{"compound": "cubic Cu3N", "space_group": "Pm-3m", "method": "DFT (LDA)", "ΔEf [eV atom⁻¹]": 0.22, "expt.": "formation enthalpy = 75 kJ/mol (298 K)"}
{"compound": "tetradymite-type Hf2PTe2", "space_group": "R-3m", "method": "rVV10", "single-crystal elastic constant C33 [GPa]": 54.64, "single-crystal elastic constant C44 [GPa]": 17.27, "Hill-averaged Poisson ratio": 0.249}
{"compound": "Ba4Zn2Al3", "space_group": "C2/m", "method": "DFT-r2SCAN", "shortest Zn–Al bond length [Å]": 2.64, "minimum Al–Al interatomic distance [Å]": 2.69, "shortest Ba–Zn bond length [Å]": 3.43}
{"compound": "YCu2ZnGa", "space_group": "Imm2", "method": "DFT-r2SCAN", "Ga 4s orbital occupancy per atom": 1.3, "centroid of the occupied Ga 4s PDOS (EF = 0) [eV]": -6.79, "Ga 4p orbital occupancy per atom": 3.0, "centroid of the occupied Ga 4p PDOS (EF = 0) [eV]": -2.68}